DFT results

We ran r2SCAN on TbAsS (Pnma) and found that its colour CIELAB (L*) is 73, its colour CIELAB (a*) is 1, its colour CIELAB (b*) is 10 and its colour CIELAB (C*) is 10.
We ran r2SCAN on CuZr2Si2 (C2/m) and found that its colour CIELAB (L*) is 75, its colour CIELAB (a*) is 0.00, its colour CIELAB (b*) is 3 and its colour CIELAB (C*) is 3.
When Zn2Ni5Sb (I4/mmm) is calculated with r2SCAN, the colour CIELAB (L*) is 80, the colour CIELAB (a*) is 0.00, the colour CIELAB (b*) is 14 and the colour CIELAB (C*) is 14.
We ran r2SCAN+rVV10 on Bi2ZrBa (R-3m) and found that its colour CIELAB (L*) is 67, its colour CIELAB (a*) is -1, its colour CIELAB (b*) is -4 and its colour CIELAB (C*) is 4.
We ran r2SCAN on CaRh3SnSi (P-6m2) and found that its colour CIELAB (L*) is 83, its colour CIELAB (a*) is -1, its colour CIELAB (b*) is 13 and its colour CIELAB (C*) is 13.
We ran r2SCAN on GaAu5Mg2 (I4/mmm) and found that its colour CIELAB (L*) is 90, its colour CIELAB (a*) is 2, its colour CIELAB (b*) is 6 and its colour CIELAB (C*) is 6.
When ZnNi4Ca (P-6m2) is calculated with r2SCAN, the colour CIELAB (L*) is 83, the colour CIELAB (a*) is 0.00, the colour CIELAB (b*) is 7 and the colour CIELAB (C*) is 7.
We ran r2SCAN+rVV10 on YLa3Ba4Te8 (R-3m) and found that its colour CIELAB (L*) is 40, its colour CIELAB (a*) is 3, its colour CIELAB (b*) is -20 and its colour CIELAB (C*) is 20.
When BiPd2La2 (P4/mbm) is calculated with r2SCAN+rVV10, the colour CIELAB (L*) is 73, the colour CIELAB (a*) is 4, the colour CIELAB (b*) is 0.00 and the colour CIELAB (C*) is 4.
When Al3Pt5La2 (Ibam) is calculated with r2SCAN, the colour CIELAB (L*) is 76, the colour CIELAB (a*) is 5, the colour CIELAB (b*) is 6 and the colour CIELAB (C*) is 8.
When SnIn3La2 (Pmm2) is calculated with r2SCAN, the colour CIELAB (L*) is 74, the colour CIELAB (a*) is 3, the colour CIELAB (b*) is -1 and the colour CIELAB (C*) is 3.
We ran r2SCAN+rVV10 on NbSe3 (P2_1/m) and found that its colour CIELAB (L*) is 65, its colour CIELAB (a*) is 9, its colour CIELAB (b*) is -1 and its colour CIELAB (C*) is 9.